DFT results

Compound & Space group & System & Functional & Result \\
\hline
Cl$_2$O$_7$Sm$_2$Ta$_2$ & C2/m & (001)-oriented surface, outermost layer a half layer of O, subsurface Cl & r²SCAN & E$_{surf}$ 1.0 J m⁻² \\
SeTa$_2$ & P4/nmm & - & vdW-DF-cx & monolayer ionization potential 3.83 eV; work function difference ΔΦ between the two faces of a free-standing layer 0.00 eV; computed E$_g$(monolayer) − E$_g$(bulk) 0.00 eV; net sheet magnetisation of a free-standing layer 0 μB per nm²; energy cost of exfoliation per unit area (ΔE$_{exf}$) 35.1 meV/Å^2 \\